First-principles data

Calculations on Ti₄CoGa₃ in P4/mmm with DFT (r2SCAN) yield a principal EFG component Vzz at the Co site of 0.58 ×10²¹ V/m², a Co-site field-gradient asymmetry parameter of 0.00, an absolute value of eQV_zz/h at the cobalt nucleus of 5.90 MHz and a highest Co NQR frequency of 1.26 MHz. Calculations on Zr₅Co₂Au in I4/mcm with DFT (r2SCAN) yield a principal EFG component Vzz at the Co site of 2.74 ×10²¹ V/m², a Co-site field-gradient asymmetry parameter of 0.92, an absolute value of eQV_zz/h at the cobalt nucleus of 27.8 MHz and a highest Co NQR frequency of 5.43 MHz. With DFT (r2SCAN), we obtain for Re₂N in P6₃/mmc a principal EFG component Vzz at the Re site of -4.36 ×10²¹ V/m², a Re-site field-gradient asymmetry parameter of 0.00, an absolute value of eQV_zz/h at the rhenium nucleus of 204 MHz, a highest Re NQR frequency of 61.3 MHz, a principal EFG component Vzz at the N site of 1.96 ×10²¹ V/m² and a N-site field-gradient asymmetry parameter of 0.00. Calculations on ZrTa₄S₈ in P6₃/mmc with DFT (r2SCAN) yield a principal EFG component Vzz at the Zr site of -10.3 ×10²¹ V/m², a Zr-site field-gradient asymmetry parameter of 0.00, an absolute value of eQV_zz/h at the zirconium nucleus of 43.7 MHz and a highest Zr NQR frequency of 13.1 MHz. Calculations on NaYSn₂Cl₈ in P2/m with r2SCAN+rVV10 yield a principal EFG component Vzz at the Na site of 0.40 ×10²¹ V/m², a Na-site field-gradient asymmetry parameter of 0.89, an absolute value of eQV_zz/h at the sodium nucleus of 1.00 MHz, a highest Na NQR frequency of 0.562 MHz, a principal EFG component Vzz at the Y site of 2.25 ×10²¹ V/m² and an Y-site field-gradient asymmetry parameter of 0.07. Calculations on Zr2Cu2GeSiP2 in P-4m2 with DFT (r2SCAN) yield a principal EFG component Vzz at the Zr site of 2.10 ×10²¹ V/m², a Zr-site field-gradient asymmetry parameter of 0.37, an absolute value of eQV_zz/h at the zirconium nucleus of 8.93 MHz, a highest Zr NQR frequency of 2.61 MHz, a principal EFG component Vzz at the Ge site of -12.7 ×10²¹ V/m² and a Ge-site field-gradient asymmetry parameter of 0.00. With DFT (r2SCAN), we obtain for Co₂RuGa₃ in P4/mmm a principal EFG component Vzz at the Co site of -2.45 ×10²¹ V/m², a Co-site field-gradient asymmetry parameter of 0.31, an absolute value of eQV_zz/h at the cobalt nucleus of 24.9 MHz, a highest Co NQR frequency of 5.29 MHz, a principal EFG component Vzz at the Ru site of -2.71 ×10²¹ V/m² and a Ru-site field-gradient asymmetry parameter of 0.76. Calculations on NiRh₄ZnAl₂ in P4/mmm with DFT (r2SCAN) yield a principal EFG component Vzz at the Ni site of 1.22 ×10²¹ V/m², a Ni-site field-gradient asymmetry parameter of 0.00, an absolute value of eQV_zz/h at the nickel nucleus of 4.77 MHz, a highest Ni NQR frequency of 2.38 MHz, a principal EFG component Vzz at the Rh site of 1.20 ×10²¹ V/m² and a Rh-site field-gradient asymmetry parameter of 0.36.